Formula & Symmetry & Functional & Colour CIELAB (L*) & Colour CIELAB (a*) & Colour CIELAB (b*) & Colour CIELAB (C*) \\
\hline
tetragonal NiCu$_4$Zn$_{15}$ & P4/mmm, No. 123 & r²SCAN & 88 & 2 & 2 & 3 \\
Y4GaAl12 & Im-3m & r²SCAN & 87 & 0.00 & 4 & 4 \\
orthorhombic La$_2$NiRhZn$_4$ & Amm2, No. 38 & r²SCAN & 78 & -2 & -1 & 2 \\
orthorhombic Pd$_7$Cu$_2$Ag$_3$ & Fmmm, No. 69 & r²SCAN & 83 & 0.00 & 5 & 5 \\
tetragonal MoRhPdPt & P4mm, No. 99 & r²SCAN & 86 & 1 & 0.00 & 1 \\
tetragonal Ca$_2$RhIr$_3$Ga$_4$ & P$\bar{4}$m2, No. 115 & r²SCAN & 82 & -1 & 2 & 2 \\
tetragonal Mg$_2$CuAl & P4mm, No. 99 & r²SCAN & 92 & 1 & 0.00 & 1 \\
orthorhombic La$_3$Zn$_2$Al$_9$ & Immm, No. 71 & r²SCAN & 83 & 1 & -1 & 1 \\